{"compound": "Mg6NiCu", "space_group": "Amm2", "method": "r2SCAN", "nickel 3d density of states at the Fermi energy per eV per nickel atom": 0.52, "copper 3d density of states at the Fermi energy per eV per copper atom": 0.047}
{"compound": "Y3Rh2Ag", "space_group": "P4/mmm", "system": "ε_biax = -0.75% in the (001) plane", "method": "PBEsol", "lowest optical-branch frequency at the BZ center (negative for an imaginary mode) [cm⁻¹]": 61.75}
{"compound": "La5Mg2Mn3O15", "space_group": "P-1", "method": "r2SCAN+U", "energy above the ground-state hull [meV/atom]": 1, "density [g/cm³]": 6.49}
{"compound": "La3NiIr", "space_group": "C2/m", "system": "recoil-free γ-ray resonance absorption by iridium-193", "method": "r2SCAN", "δ(Ir) relative to metallic Ir [mm/s]": 3.41}
{"compound": "LaMoO4", "space_group": "I41/a", "method": "HSE06", "calculated minimum direct energy gap [eV]": 1.78}
{"compound": "YbNi2As2", "space_group": "I4/mmm", "system": "ε_biax = +2% in the (100) plane", "method": "HSE06", "cell volume per atom [Å³/atom]": 16.5}
{"compound": "TiCoIrSn", "space_group": "F-43m", "method": "r2SCAN", "K/μ": 2.73, "longitudinal sound velocity [km s⁻¹]": 5.05, "shear sound velocity [km s⁻¹]": 2.51, "average sound velocity [km s⁻¹]": 2.81, "Debye temperature TD [K]": 338, "minimum lattice thermal conductivity κ_min [W m⁻¹ K⁻¹]": 0.91}
{"compound": "Sr4SnO6", "space_group": "R-3c", "method": "HSE06", "calculated minimum direct energy gap [eV]": 4.72, "bandgap calculated with spin–orbit coupling (SOC) [eV]": 4.69, "calculated minimum direct band gap with spin-orbit coupling [eV]": 4.72}
{"compound": "ZrTi4NbN6", "space_group": "P3m1", "method": "optPBE-vdW", "cell volume per atom [Å³/atom]": 10.3}
{"compound": "TmSc2In3Te6", "space_group": "C2/m", "method": "r2SCAN+rVV10", "D(EF) with spin-orbit interaction [per eV per atom]": 0.11}
{"compound": "alpha-TeO2", "system": "S_O, optimal growth conditions for forming the defect", "method": "r2SCAN with HSE06 band edges", "remark": "further charges may be stable", "defect formation energy with EF halfway between the VBM and CBM [eV]": 2.20}
{"compound": "BaGeB2S6", "space_group": "P1", "method": "r2SCAN", "principal EFG component Vzz at the Ba site [×10²¹ V/m²]": 3.00, "electric field gradient asymmetry η at the barium nucleus": 0.52, "Ba quadrupolar coupling constant CQ (absolute value) [MHz]": 17.1, "highest zero-field quadrupole resonance frequency of the Ba nuclei [MHz]": 8.92, "principal EFG component Vzz at the Ge site [×10²¹ V/m²]": -2.70, "electric field gradient asymmetry η at the germanium nucleus": 0.92}